crystal  symmetry  functional  unit-cell volume (32 atoms) [Å³]
Ir7In  #225  DFT (LDA)  462.5